Simulation summary

Q: What does r2SCAN give for Ag<sub>3</sub>Gd<sub>3</sub>Ge<sub>2</sub>Si [P-62m]?
A: The 5d orbital population per Gd atom (occupied states) is 2.2, the centre of gravity of the occupied Gd 5d states with respect to the Fermi energy is -2.53 eV, the 4f orbital population per Gd atom (occupied states) is 7.0, the centre of gravity of the occupied Gd 4f states with respect to the Fermi energy is -5.43 eV, the 4d orbital population per Ag atom (occupied states) is 9.7 and the centre of gravity of the occupied Ag 4d states with respect to the Fermi energy is -5.16 eV.

Q: What does r2SCAN give for Ca<sub>2</sub>Ag<sub>2</sub>Sn intermetallic [P4/mbm]?
A: The 4d orbital population per Ag atom (occupied states) is 9.9, the centre of gravity of the occupied Ag 4d states with respect to the Fermi energy is -5.24 eV, the 5s orbital population per Sn atom (occupied states) is 1.8, the centre of gravity of the occupied Sn 5s states with respect to the Fermi energy is -7.17 eV, the 5p orbital population per Sn atom (occupied states) is 3.7 and the centre of gravity of the occupied Sn 5p states with respect to the Fermi energy is -2.03 eV.

Task: estimate the r2SCAN+U result for the strontium tin molybdenum oxide Sr<sub>3</sub>Sn<sub>2</sub>MoO<sub>9</sub> [C2/m].
Answer: 2p orbital population per O atom (occupied states) 5.2 and normalized first moment of the occupied O 2p projected density of states about the VBM -3.52 eV

Task: estimate the r2SCAN result for europium monosilicide [Cmcm].
Answer: 5d orbital population per Eu atom (occupied states) 1.7, centre of gravity of the occupied Eu 5d states with respect to the Fermi energy -2.32 eV, 4f orbital population per Eu atom (occupied states) 6.8, centre of gravity of the occupied Eu 4f states with respect to the Fermi energy -0.34 eV, 3p orbital population per Si atom (occupied states) 2.8 and centre of gravity of the occupied Si 3p states with respect to the Fermi energy -2.50 eV

Task: estimate the r2SCAN result for Ca3Ni2Ge3 [Cmcm].
Answer: 3d orbital population per Ni atom (occupied states) 8.9, centre of gravity of the occupied Ni 3d states with respect to the Fermi energy -1.85 eV, 4s orbital population per Ge atom (occupied states) 1.7, centre of gravity of the occupied Ge 4s states with respect to the Fermi energy -8.41 eV, 4p orbital population per Ge atom (occupied states) 3.6 and centre of gravity of the occupied Ge 4p states with respect to the Fermi energy -2.33 eV

Task: estimate the r2SCAN result for LaRh<sub>2</sub>Bi intermetallic [Pnma].
Answer: 5d orbital population per La atom (occupied states) 2.2, centre of gravity of the occupied La 5d states with respect to the Fermi energy -2.62 eV, 4f orbital population per La atom (occupied states) 0.2, centre of gravity of the occupied La 4f states with respect to the Fermi energy -1.81 eV, 4d orbital population per Rh atom (occupied states) 8.4 and centre of gravity of the occupied Rh 4d states with respect to the Fermi energy -2.18 eV

Q: What does r2SCAN give for Sc5As3 [Pnma]?
A: The 3d orbital population per Sc atom (occupied states) is 1.9, the centre of gravity of the occupied Sc 3d states with respect to the Fermi energy is -1.90 eV, the 4s orbital population per As atom (occupied states) is 1.6, the centre of gravity of the occupied As 4s states with respect to the Fermi energy is -11.60 eV, the 4p orbital population per As atom (occupied states) is 4.1 and the centre of gravity of the occupied As 4p states with respect to the Fermi energy is -3.62 eV.

Task: estimate the r2SCAN+rVV10 result for the magnesium manganese telluride MgMnTe<sub>2</sub> [R3m].
Answer: 3d orbital population per Mn atom (occupied states) 5.4, normalized first moment of the occupied Mn 3d projected density of states about the VBM -2.83 eV, 5s orbital population per Te atom (occupied states) 1.8, normalized first moment of the occupied Te 5s projected density of states about the VBM -10.41 eV, 5p orbital population per Te atom (occupied states) 5.2 and normalized first moment of the occupied Te 5p projected density of states about the VBM -1.94 eV

Task: estimate the r2SCAN result for EuAuIn<sub>2</sub> intermetallic [Cmcm].
Answer: 5s orbital population per In atom (occupied states) 1.1, centre of gravity of the occupied In 5s states with respect to the Fermi energy -5.74 eV, 5p orbital population per In atom (occupied states) 2.1 and centre of gravity of the occupied In 5p states with respect to the Fermi energy -2.79 eV

Q: What does r2SCAN give for K3Sm(BO3)2 [Pnma]?
A: The 2p orbital population per O atom (occupied states) is 5.0 and the normalized first moment of the occupied O 2p projected density of states about the VBM is -2.49 eV.

Task: estimate the r2SCAN result for Mg<sub>5</sub>Rh intermetallic [C2/m].
Answer: 4d orbital population per Rh atom (occupied states) 9.0 and centre of gravity of the occupied Rh 4d states with respect to the Fermi energy -2.21 eV

Q: What does r2SCAN give for Ta<sub>4</sub>Cr<sub>3</sub>Mn intermetallic [P4/mmm]?
A: The 5d orbital population per Ta atom (occupied states) is 4.0, the centre of gravity of the occupied Ta 5d states with respect to the Fermi energy is -2.29 eV, the 3d orbital population per Cr atom (occupied states) is 5.2, the centre of gravity of the occupied Cr 3d states with respect to the Fermi energy is -1.56 eV, the 3d orbital population per Mn atom (occupied states) is 6.0 and the centre of gravity of the occupied Mn 3d states with respect to the Fermi energy is -1.68 eV.

Q: What does r2SCAN+rVV10 give for C15H13ClN4O2 [P-1]?
A: The 2p orbital population per C atom (occupied states) is 2.6, the normalized first moment of the occupied C 2p projected density of states about the VBM is -5.16 eV, the 1s orbital population per H atom (occupied states) is 0.6, the normalized first moment of the occupied H 1s projected density of states about the VBM is -5.92 eV, the 2p orbital population per O atom (occupied states) is 4.7 and the normalized first moment of the occupied O 2p projected density of states about the VBM is -3.74 eV.

Task: estimate the r2SCAN result for the strontium iridium aluminum silicide Sr<sub>2</sub>Ir<sub>2</sub>AlSi [P4mm].
Answer: 5d orbital population per Ir atom (occupied states) 8.3, centre of gravity of the occupied Ir 5d states with respect to the Fermi energy -3.25 eV, 3p orbital population per Al atom (occupied states) 2.5, centre of gravity of the occupied Al 3p states with respect to the Fermi energy -2.66 eV, 3p orbital population per Si atom (occupied states) 3.1 and centre of gravity of the occupied Si 3p states with respect to the Fermi energy -3.60 eV

Q: What does r2SCAN give for Ba<sub>3</sub>In<sub>2</sub>O<sub>16</sub>P<sub>4</sub> [P2<sub>1</sub>/c]?
A: The 3p orbital population per P atom (occupied states) is 1.1, the normalized first moment of the occupied P 3p projected density of states about the VBM is -4.63 eV, the 2p orbital population per O atom (occupied states) is 5.1 and the normalized first moment of the occupied O 2p projected density of states about the VBM is -2.40 eV.

Q: What does r2SCAN give for Hf<sub>2</sub>Ta<sub>2</sub>Ir intermetallic [I4/mmm]?
A: The 5d orbital population per Hf atom (occupied states) is 3.0, the centre of gravity of the occupied Hf 5d states with respect to the Fermi energy is -2.34 eV, the 5d orbital population per Ta atom (occupied states) is 4.1, the centre of gravity of the occupied Ta 5d states with respect to the Fermi energy is -1.61 eV, the 5d orbital population per Ir atom (occupied states) is 8.0 and the centre of gravity of the occupied Ir 5d states with respect to the Fermi energy is -3.26 eV.

Task: estimate the r2SCAN result for Hf<sub>5</sub>TiRu<sub>4</sub> intermetallic [P4/mmm].
Answer: 5d orbital population per Hf atom (occupied states) 2.9, centre of gravity of the occupied Hf 5d states with respect to the Fermi energy -2.63 eV, 3d orbital population per Ti atom (occupied states) 2.9, centre of gravity of the occupied Ti 3d states with respect to the Fermi energy -1.06 eV, 4d orbital population per Ru atom (occupied states) 7.4 and centre of gravity of the occupied Ru 4d states with respect to the Fermi energy -2.79 eV

Q: What does r2SCAN+rVV10 give for the zirconium titanium telluride Zr<sub>2</sub>TiTe<sub>4</sub> [C2/m]?
A: The 5p orbital population per Te atom (occupied states) is 4.4 and the centre of gravity of the occupied Te 5p states with respect to the Fermi energy is -3.57 eV.

Task: estimate the r2SCAN result for Ag<sub>5</sub>Zn<sub>2</sub>Al<sub>2</sub> intermetallic [P-1].
Answer: 4d orbital population per Ag atom (occupied states) 9.8, centre of gravity of the occupied Ag 4d states with respect to the Fermi energy -5.45 eV, 3d orbital population per Zn atom (occupied states) 10, centre of gravity of the occupied Zn 3d states with respect to the Fermi energy -7.83 eV, 3p orbital population per Al atom (occupied states) 2.8 and centre of gravity of the occupied Al 3p states with respect to the Fermi energy -3.67 eV

Q: What does r2SCAN+rVV10 give for the europium bismuth sulfide Eu<sub>3</sub>Bi<sub>4</sub>S<sub>9</sub> [Pnma]?
A: The 3p orbital population per S atom (occupied states) is 4.7 and the centre of gravity of the occupied S 3p states with respect to the Fermi energy is -3.77 eV.

Q: What does r2SCAN give for Sc<sub>5</sub>Ru<sub>6</sub>Sn intermetallic [Cmmm]?
A: The 5p orbital population per Sn atom (occupied states) is 2.7 and the centre of gravity of the occupied Sn 5p states with respect to the Fermi energy is -3.57 eV.

Q: What does r2SCAN+rVV10 give for the calcium tin nitride Ca<sub>8</sub>SnN<sub>2</sub> [Immm]?
A: The 5s orbital population per Sn atom (occupied states) is 1.7, the centre of gravity of the occupied Sn 5s states with respect to the Fermi energy is -6.98 eV, the 5p orbital population per Sn atom (occupied states) is 4.5, the centre of gravity of the occupied Sn 5p states with respect to the Fermi energy is -1.48 eV, the 2p orbital population per N atom (occupied states) is 4.9 and the centre of gravity of the occupied N 2p states with respect to the Fermi energy is -2.54 eV.

Q: What does r2SCAN give for Ag<sub>4</sub>FS<sub>2</sub> [Cmcm]?
A: The 4d orbital population per Ag atom (occupied states) is 9.8, the centre of gravity of the occupied Ag 4d states with respect to the Fermi energy is -3.58 eV, the 3p orbital population per S atom (occupied states) is 4.8, the centre of gravity of the occupied S 3p states with respect to the Fermi energy is -3.38 eV, the 2p orbital population per F atom (occupied states) is 5.7 and the centre of gravity of the occupied F 2p states with respect to the Fermi energy is -4.07 eV.

Q: What does r2SCAN give for Ag<sub>4</sub>ZnIn intermetallic [P4/mmm]?
A: The 4d orbital population per Ag atom (occupied states) is 9.8, the centre of gravity of the occupied Ag 4d states with respect to the Fermi energy is -5.09 eV, the 3d orbital population per Zn atom (occupied states) is 10, the centre of gravity of the occupied Zn 3d states with respect to the Fermi energy is -7.76 eV, the 5s orbital population per In atom (occupied states) is 1.3 and the centre of gravity of the occupied In 5s states with respect to the Fermi energy is -5.74 eV.

Task: estimate the r2SCAN result for BaZnPb intermetallic [P6<sub>3</sub>/mmc].
Answer: 5p orbital population per Ba atom (occupied states) 6.0, centre of gravity of the occupied Ba 5p states with respect to the Fermi energy -14.18 eV, 3d orbital population per Zn atom (occupied states) 10, centre of gravity of the occupied Zn 3d states with respect to the Fermi energy -7.56 eV, 6s orbital population per Pb atom (occupied states) 1.8 and centre of gravity of the occupied Pb 6s states with respect to the Fermi energy -8.71 eV

Task: estimate the r2SCAN+rVV10 result for PtTeS [C2/m].
Answer: 5d orbital population per Pt atom (occupied states) 8.5, centre of gravity of the occupied Pt 5d states with respect to the Fermi energy -4.56 eV, 5s orbital population per Te atom (occupied states) 1.9, centre of gravity of the occupied Te 5s states with respect to the Fermi energy -12.19 eV, 5p orbital population per Te atom (occupied states) 3.9 and centre of gravity of the occupied Te 5p states with respect to the Fermi energy -4.16 eV

Task: estimate the r2SCAN result for Ba<sub>3</sub>Au<sub>4</sub>Zn<sub>2</sub>In<sub>2</sub> intermetallic [P-3m1].
Answer: 5p orbital population per Ba atom (occupied states) 6.0, centre of gravity of the occupied Ba 5p states with respect to the Fermi energy -13.98 eV, 5d orbital population per Au atom (occupied states) 9.8, centre of gravity of the occupied Au 5d states with respect to the Fermi energy -4.73 eV, 3d orbital population per Zn atom (occupied states) 10 and centre of gravity of the occupied Zn 3d states with respect to the Fermi energy -7.57 eV

Q: What does r2SCAN+rVV10 give for FrSnSe3 [P-1]?
A: The 5s orbital population per Sn atom (occupied states) is 1.2, the normalized first moment of the occupied Sn 5s projected density of states about the VBM is -7.54 eV, the 5p orbital population per Sn atom (occupied states) is 2.1, the 4p orbital population per Se atom (occupied states) is 4.6 and the normalized first moment of the occupied Se 4p projected density of states about the VBM is -1.81 eV.

Q: What does r2SCAN give for the calcium scandium sulfide Ca<sub>2</sub>ScS<sub>3</sub> [P-3m1]?
A: The 3d orbital population per Sc atom (occupied states) is 1.8, the 3p orbital population per S atom (occupied states) is 5.2 and the centre of gravity of the occupied S 3p states with respect to the Fermi energy is -4.73 eV.

Q: What does r2SCAN give for P<sub>2</sub>SbSc<sub>6</sub>Se<sub>3</sub> [C2/m]?
A: The 3d orbital population per Sc atom (occupied states) is 1.9, the centre of gravity of the occupied Sc 3d states with respect to the Fermi energy is -3.13 eV, the 5s orbital population per Sb atom (occupied states) is 1.5, the centre of gravity of the occupied Sb 5s states with respect to the Fermi energy is -10.03 eV, the 5p orbital population per Sb atom (occupied states) is 4.0 and the centre of gravity of the occupied Sb 5p states with respect to the Fermi energy is -3.00 eV.

Task: estimate the r2SCAN result for WRh<sub>2</sub>Pd<sub>4</sub> intermetallic [C2/m].
Answer: 5d orbital population per W atom (occupied states) 4.6, centre of gravity of the occupied W 5d states with respect to the Fermi energy -3.44 eV, 4d orbital population per Rh atom (occupied states) 8.2, centre of gravity of the occupied Rh 4d states with respect to the Fermi energy -2.85 eV, 4d orbital population per Pd atom (occupied states) 9.2 and centre of gravity of the occupied Pd 4d states with respect to the Fermi energy -3.19 eV

Task: estimate the r2SCAN+rVV10 result for AsPt<sub>3</sub>Te<sub>4</sub>Y<sub>8</sub> [R-3m].
Answer: 4p orbital population per As atom (occupied states) 4.0, centre of gravity of the occupied As 4p states with respect to the Fermi energy -2.92 eV, 5s orbital population per Te atom (occupied states) 1.7, centre of gravity of the occupied Te 5s states with respect to the Fermi energy -12.04 eV, 5p orbital population per Te atom (occupied states) 4.6 and centre of gravity of the occupied Te 5p states with respect to the Fermi energy -3.62 eV